{"compound": "RbUO2(NO3)3", "space_group": "R-3c", "system": "neutral O vacancy, site 18e at 0.44 0 0.25, O-rich", "method": "r2SCAN", "formation energy without structural relaxation [eV]": 1.31, "ΔM_tot [μ_B]": 0.0}
{"compound": "CoPt2S4", "space_group": "Imma", "system": "neutral Co vacancy, Co-rich", "method": "r2SCAN", "formation energy without structural relaxation [eV]": 2.88, "ΔM_tot [μ_B]": 0.0}
{"compound": "strontium germanide Sr₅Ge₃", "space_group": "I4/mcm", "system": "neutral germanium monovacancy (V_Ge), Ge-rich environment, lattice site 8h, frac. coords 0.39 0.89 0", "method": "r2SCAN", "formation energy without structural relaxation [eV]": 2.33}
{"compound": "luzonite-type In₀.₂₅Ga₀.₇₅N", "system": "neutral gallium monovacancy (V_Ga), Ga-rich regime", "method": "r2SCAN", "formation energy without structural relaxation [eV]": 8.05, "ΔM_tot [μ_B]": 3}
{"compound": "antiperovskite Sc3InC", "space_group": "Pm-3m", "system": "neutral Sc vacancy, Sc-rich", "method": "r2SCAN", "formation energy without structural relaxation [eV]": 5.03, "ΔM_tot [μ_B]": 0.0}
{"compound": "rock-salt LaSe", "space_group": "Fm3̄m", "system": "neutral lanthanum monovacancy (V_La), La-rich regime", "method": "r²SCAN+rVV10", "formation energy without structural relaxation [eV]": 2.27}
{"compound": "AgSn₂(PO₄)₃", "space_group": "R3̄c", "system": "neutral oxygen monovacancy (V_O), Wyckoff position 36f (0.03, 0.21, 0.19), in the O-rich limit", "method": "r2SCAN", "formation energy without structural relaxation [eV]": 5.06, "ΔM_tot [μ_B]": 0.0}
{"compound": "Sr₃Ga₃Ge₂SbO₁₄", "space_group": "P321", "system": "neutral oxygen monovacancy (V_O), 2d (1/3, 2/3, z) with z = 0.81, O-rich chemical potentials", "method": "r2SCAN", "formation energy without structural relaxation [eV]": 4.14, "ΔM_tot [μ_B]": 0.0}
{"compound": "silver magnesium tin sulfide Ag₂MgSnS₄", "space_group": "I4̄", "system": "neutral silver monovacancy (V_Ag), 2a position, fractional coordinates 0, 0, 0, silver-rich environment", "method": "r2SCAN", "formation energy without structural relaxation [eV]": 1.46}
{"compound": "titanium gallium carbide Ti₃GaC₂", "space_group": "P6₃/mmc", "system": "neutral gallium monovacancy (V_Ga), Ga-rich regime", "method": "r2SCAN", "formation energy without structural relaxation [eV]": 2.79, "ΔM_tot [μ_B]": 0.0}
{"compound": "CuAu I", "system": "neutral gold monovacancy (V_Au), Au-rich regime", "method": "r2SCAN", "formation energy without structural relaxation [eV]": 1.27}
{"compound": "Pr-Cu-Al compound PrCu₄Al₈", "space_group": "I4/mmm", "system": "neutral copper monovacancy (V_Cu), Cu-rich regime", "method": "r2SCAN", "formation energy without structural relaxation [eV]": 1.14, "change in total magnetic moment excluding 4f moments [μ_B]": 0.0}
{"compound": "tetragonal LaOF", "space_group": "P4/nmm", "system": "neutral F vacancy, F-rich", "method": "r2SCAN", "formation energy without structural relaxation [eV]": 6.71, "ΔM_tot [μ_B]": 1}
{"compound": "Bi₂O₂S", "space_group": "Pnnm", "system": "neutral sulfur monovacancy (V_S), S-rich regime", "method": "r2SCAN", "formation energy without structural relaxation [eV]": 2.61, "ΔM_tot [μ_B]": 0.0}
{"compound": "MgGeTeO₆", "space_group": "P3̄1c", "system": "neutral oxygen monovacancy (V_O), O-rich regime", "method": "r2SCAN", "formation energy without structural relaxation [eV]": 4.32, "ΔM_tot [μ_B]": 0.0}
{"compound": "cubic Gd₂O₃", "system": "neutral oxygen monovacancy (V_O), O-rich regime", "method": "r2SCAN", "formation energy without structural relaxation [eV]": 6.90, "ΔM_tot [μ_B]": 0.0}
{"compound": "zinc-blende GaP", "space_group": "F4̄3m", "system": "neutral gallium monovacancy (V_Ga), Ga-rich regime", "method": "r2SCAN", "formation energy without structural relaxation [eV]": 5.00}
{"compound": "ordered InAs₀.₂₅P₀.₇₅", "space_group": "P4̄3m", "system": "neutral arsenic monovacancy (V_As), As-rich regime", "method": "r²SCAN+rVV10", "formation energy without structural relaxation [eV]": 3.27}
{"compound": "1:2 ordered perovskite Ba₃MgNb₂O₉", "system": "neutral oxygen monovacancy (V_O), Wyckoff position 3e at (0.5, 0, 0), O-rich limit", "method": "r2SCAN", "formation energy without structural relaxation [eV]": 6.69, "ΔM_tot [μ_B]": 0.0}
{"compound": "CuPS₃", "space_group": "P4₂/mnm", "system": "neutral copper monovacancy (V_Cu), Cu-rich regime", "method": "r2SCAN", "formation energy without structural relaxation [eV]": 1.19}
{"compound": "silver copper aluminum sulfide AgCuAl₂S₄", "space_group": "I4̄2m", "system": "neutral silver monovacancy (V_Ag), Ag-rich regime", "method": "r2SCAN", "formation energy without structural relaxation [eV]": 0.76}
{"compound": "Ba₅Sb₅As₂", "space_group": "C2/m", "system": "neutral antimony monovacancy (V_Sb), Wyckoff position 4i (0.06, 0, 0.31), Sb-rich limit", "method": "r²SCAN+rVV10", "remark": "ends as As on Sb's site beside a vacancy of As", "formation energy without structural relaxation [eV]": 0.61}
{"compound": "rutile MgF₂", "space_group": "P4₂/mnm", "system": "neutral magnesium monovacancy (V_Mg), Mg-rich regime", "method": "r2SCAN", "formation energy without structural relaxation [eV]": 14.62, "ΔM_tot [μ_B]": 2}
{"compound": "titanium sulfide TiS", "space_group": "P6̄m2", "system": "neutral titanium monovacancy (V_Ti), Ti-rich regime", "method": "r2SCAN", "formation energy without structural relaxation [eV]": 3.09, "ΔM_tot [μ_B]": 0.0}